DFT results

Within LAK, a neutral vacant Ge site (VGe) (site 4 of 8) in Ge₈S₃Se₄Te in Pm (32-atom cell, chemical potentials of the pure elements) (remark: doubtful: it includes the strain energy of another functional's geometry) is found to have a formation energy of 0.56 eV.